DFT results

We ran r2SCAN+rVV10 with HSE06 band edges on Pa-3 MgSe2(100) on I-42d ZnGeP2(110) and found that its Ev(film) - Ev(substrate) is -0.50 eV and its Ec(film) - Ec(substrate) is 0.30 eV. We ran r2SCAN+SOC on Rb2LaBiTe4 (space group P2/m) and found that its ΔEf is -1.20 eV atom⁻¹. We ran r2SCAN+U on MnCr2TeO8 (space group Cmmm) (T = 600 K) and found that its a-axis lattice thermal conductivity is 15 W/(m K), its lattice contribution to the b-axis thermal conductivity is 11 W/(m K) and its lattice thermal conductivity along [001] is 20 W/(m K). When Li3Y3PaS8 (space group R-3m) is calculated with r2SCAN, the absolute value of the spin moment μS at the Pa site (SOC included) is 0.79 Bohr magnetons and the spin contribution to the total magnetic moment with SOC is 0.93 μB per formula unit. When Cu13As2 (space group P-1) is calculated with r2SCAN, the average volume per atom is 12.2 Å³/atom. As measured, CaS (Fm-3m) has a linear thermal expansion coefficient of 17 10⁻⁶/K (rock salt, 298 K). We ran r2SCAN on rock-salt calcium sulfide (space group Fm-3m) and found that its average linear thermal expansivity at T = 300 K is 13.2 10⁻⁶/K, its average linear CTE (300–1000 K) is 14.0 10⁻⁶/K, its full-QHA average linear expansion coefficient α at 300 K is 14.0 10⁻⁶/K, its mean Gruneisen coefficient γ(300 K) is 1.45, its (∂P/∂T)_V at 300 K is 2.4 MPa/K and its volumetric expansion from zero-point vibrations relative to the static lattice is 0.65 % of volume. We ran r2SCAN on NbV2Ga3 (space group Cmmm) and found that its Nb-4d N(EF) per eV per Nb atom is 0.66, its V-3d N(EF) per eV per V atom is 0.80, its Ga-4s N(EF) per eV per Ga atom is 0.023 and its Ga-4p N(EF) per eV per Ga atom is 0.12. When Pb2V3O9 (space group Cc) is calculated with r2SCAN+U shifted to the HSE06 gap, the direct optical absorption onset E_onset at 1 μm⁻¹ is 3.69 eV, the calculated E_onset − Eg is 0.73 eV, the direct optical absorption onset E_onset at 10 μm⁻¹ is 4.25 eV, the coefficient of direct absorption for 589 nm light is 0.00 per μm and the ideal PCE at 0.5 μm absorber thickness (direct transitions only) is 1.4 %. We ran isotropic Eliashberg theory in r2SCAN on La2InGe2 (space group P4/mbm) and found that its r2SCAN superconducting transition temperature from isotropic Eliashberg theory is 1.0 K. When GdRuSi (space group P4/nmm) is calculated with r2SCAN, the principal EFG component Vzz at the Gd site is -6.51 ×10²¹ V/m², the Gd quadrupolar asymmetry parameter ηQ is 0.00, the absolute value of eQV_zz/h at the gadolinium nucleus is 200 MHz, the frequency of the uppermost Gd NQR line is 100 MHz, the principal EFG component Vzz at the Ru site is 7.62 ×10²¹ V/m² and the Ru quadrupolar asymmetry parameter ηQ is 0.00. We ran r2SCAN on Nb3Ir5 (space group Fmm2) and found that its net magnetic moment μ is 0.00 μB/atom. We ran DD-RSH-CAM on Sb on Sn's site in SrSnO3 (space group Imma) (remark: further charges may be stable; The perfect crystal gains by a distortion that a defect or a carrier set off in another calculation, so it is probably unstable at 0 K, and these numbers are for the undistorted form) and found that its E(+1/0) - E_VBM is 4.79 eV and its E_CBM - E(+1/0) is 0.02 eV. When Cu2CdSnTe2S2 (space group Fmm2) is calculated with the study of doping limits (r2SCAN+rVV10, against HSE06's band edges), the n-type Fermi-level pinning position below the conduction band edge is 0.16 eV and the p-type doping limit relative to the valence band maximum is -0.11 eV. We ran r2SCAN+U+rVV10 on MnTa2F12 (space group P-1) and found that its ΔEf is -3.40 eV atom⁻¹. We ran LDA on skutterudite iridium triantimonide and found that its calculated VBM–CBM gap is 0.18 eV. When Cr2(PO4)3 (space group R-3c) is calculated with r2SCAN+U, the ρλ figure of merit along the worst transport axis is 82.7 ×10⁻¹⁶ Ω m² and the spin polarisation of the current is 100 %. When huebnerite manganese tungstate (temperature: 1600) is calculated with PET-OMat, by classical dynamics, the average coefficient of linear thermal expansion between 300 K and 1600 K from MD simulations using a universal machine-learning potential is 12.5 10⁻⁶/K. We ran r2SCAN on Pa(SO4)2Cl (space group P-3m1) and found that its me* in the ab plane is 19 mₑ and its electron effective mass along [001] is 2.1 mₑ. We ran r2SCAN+rVV10 on cesium silver bismuth chloride double perovskite and found that its Cs 5p orbital occupancy per atom is 6.0, its occupied Cs 5p band center relative to the valence band maximum is -7.73 eV, its Ag 4d orbital occupancy per atom is 9.9, its occupied Ag 4d band center relative to the valence band maximum is -2.47 eV, its Bi 6s orbital occupancy per atom is 2.0 and its occupied Bi 6s band center relative to the valence band maximum is -9.95 eV. We ran a hydrogen-like model (on r2SCAN's band mass) on I in an interstitial position in CuHg2AlSe4 (space group I-4) (remark: a hydrogen-like estimate) and found that its donor level below the CBM is 0.00 eV and its ionisation energy of the defect's deepest level with respect to the closer band edge is 0.00 eV. We ran r2SCAN on Na2MgZn2Se4 (space group C2/m) and found that its absolute value of eQV_zz/h at the magnesium nucleus is 10.8 MHz, its frequency of the uppermost Mg NQR line is 3.24 MHz, its principal EFG component Vzz at the Zn site is -3.49 ×10²¹ V/m², its Zn quadrupolar asymmetry parameter ηQ is 0.27, its absolute value of eQV_zz/h at the zinc nucleus is 10.3 MHz and its frequency of the uppermost Zn NQR line is 3.04 MHz. We ran rSCAN on zirconium germanate (ZrGeO4) (space group Cmmm) and found that its calculated VBM–CBM gap is 1.95 eV. We ran r2SCAN+D4 on Ag10Si4O13 (space group P-1) and found that its D_calc is 6.43 g/cm^3 and its formation energy ΔEcp relative to the most competing phases is 19 meV per atom. When Sr2Pd4Ge3Sb (space group P-4m2) is calculated with r2SCAN, the Sr-4d N(EF) per eV per Sr atom is 0.37, the Pd-4d N(EF) per eV per Pd atom is 0.28, the Ge-4s N(EF) per eV per Ge atom is 0.063, the Ge-4p N(EF) per eV per Ge atom is 0.56, the Sb-5s N(EF) per eV per Sb atom is 0.043 and the Sb-5p N(EF) per eV per Sb atom is 0.39.